Calculated properties

r2SCAN+U gives a statistically disordered mixed crystal of Sr2V0.75Ti0.25O4 (#139) an average V–O bond length of 1.94 angstrom and an average Ti–O bond length of 1.96 angstrom.
r²SCAN predicts that a random alloy of Fe0.733Co0.267Ti2S4 (C2/m) (remark: One of its two starts of the spins gave no result, and may have been far lower, so its energies are only upper limits) has an average Fe–S bond length of 2.45 angstrom and an average Co–S bond length of 2.43 angstrom.